DFT results

Within rVV10, SnHf₂STe₅ in Cm, monoclinic is found to have an average distance between Te and its 3 nearest neighbours of 2.983 Å.